{"formula": "Eu2Zn11Ga6", "sg": "R-3m, rhombohedral", "xc": "PBE+U", "unit cell volume (hexagonal axes, 57 atoms) [Å³]": 1025}
{"formula": "Zr4MoC5", "sg": "R-3m, rhombohedral", "xc": "r2SCAN", "unit cell volume (hexagonal axes) [Å³]": 372.9, "number of atoms in the cell": 30}
{"formula": "orthorhombic SrRuO3", "xc": "PET-OMat-S (machine-learned potential)", "unit cell volume (Z = 4) [Å³]": 248.8}
{"formula": "ordered Al0.5Ga0.5Sb", "sg": "P-4m2, tetragonal", "xc": "PBE", "unit cell volume [Å³]": 120.5, "number of atoms in the cell": 4}
{"formula": "SiSn", "sg": "Fm-3m", "xc": "PBE", "unit cell volume (8 atoms) [Å³]": 180.7}
{"formula": "Zr3Ta2Ir3", "sg": "P6_3/mcm, hexagonal", "xc": "PBE", "unit cell volume [Å³]": 298.6, "number of atoms in the cell": 16}
{"formula": "Zr3Ti6CN2", "sg": "C2/m, monoclinic", "xc": "r2SCAN", "unit cell volume [Å³]": 369.2, "number of atoms in the cell": 24, "volume per atom [Å³]": 15.38}
{"formula": "CdCu3SnSiO8", "sg": "R3m, rhombohedral", "xc": "vdW-DF2", "unit cell volume (hexagonal axes) [Å³]": 527.3, "number of formula units Z": 3}
{"formula": "inyoite (CaB3O3(OH)5·4H2O)", "xc": "PBE", "unit cell volume (Z = 4) [Å³]": 1005, "volume per atom [Å³]": 8.660}
{"formula": "Cs2TiF4Cl2", "sg": "C2/m, monoclinic", "xc": "PBEsol", "unit cell volume (18 atoms) [Å³]": 475.6, "volume per atom [Å³]": 26.42}
{"formula": "Ti4Fe3Ir", "sg": "P4/mmm, tetragonal", "xc": "r2SCAN", "remark": "doubtful", "unit cell volume [Å³]": 108.8, "number of formula units Z": 1}
{"formula": "PtRuCuAl3", "sg": "Pmm2, orthorhombic", "xc": "vdW-DF-cx", "unit cell volume [Å³]": 96.78, "number of atoms in the cell": 6, "volume per atom [Å³]": 16.13}
{"formula": "Ni3InAl2", "sg": "P4/mmm, tetragonal", "xc": "PET-OMat-S (machine-learned potential)", "unit cell volume [Å³]": 79.21, "number of formula units Z": 1}
{"formula": "ScRhCoCd", "sg": "Imm2, orthorhombic", "xc": "PET-OMat-S (machine-learned potential)", "unit cell volume [Å³]": 128.2, "number of atoms in the cell": 8}
{"formula": "SiGe", "sg": "Imm2, orthorhombic", "xc": "Tersoff (force field)", "unit cell volume [Å³]": 340.4, "number of formula units Z": 8}
{"formula": "Fe2O3", "sg": "R-3c, rhombohedral", "xc": "PBEsol", "unit cell volume (hexagonal axes) [Å³]": 252.1, "number of atoms in the cell": 30, "volume per atom [Å³]": 8.402}
{"formula": "TlSe-type TlInTe2", "xc": "WC", "unit cell volume (Z = 4) [Å³]": 500.0}
{"formula": "Nb2MoCu", "sg": "P4/mmm", "xc": "r2SCAN", "unit cell volume (4 atoms) [Å³]": 63.50}
{"formula": "BaTa2Se3S", "sg": "Cmm2, orthorhombic", "xc": "r2SCAN+rVV10", "unit cell volume [Å³]": 672.6, "number of atoms in the cell": 28}
{"formula": "orthorhombic AgCNS", "xc": "TM", "remark": "doubtful: it relaxed to a cell whose proportions differ from the given one's by over 8%", "unit cell volume (Z = 4) [Å³]": 291.7, "volume per atom [Å³]": 18.23}
{"formula": "Sr3Mg2Ag2Sb4", "sg": "P-3m1, trigonal", "xc": "PBEsol", "unit cell volume (Z = 1) [Å³]": 313.7}
{"formula": "LuBr2F", "sg": "Immm, orthorhombic", "xc": "r2SCAN", "unit cell volume [Å³]": 228.2, "number of formula units Z": 2}
{"formula": "Pt2InSb", "sg": "P2_1/m, monoclinic", "xc": "PET-OMat-S (machine-learned potential)", "unit cell volume (8 atoms) [Å³]": 157.9, "volume per atom [Å³]": 19.73}
{"formula": "CaNi2Al", "sg": "P4/mmm, tetragonal", "xc": "HSE06", "unit cell volume [Å³]": 61.45, "number of atoms in the cell": 4}